DFT (r2SCAN) predicts that Co2RuNiCu3 [Amm2] (remark: doubtful) has a unit cell volume of 326.5 Å³ and a number of atoms in the cell of 28.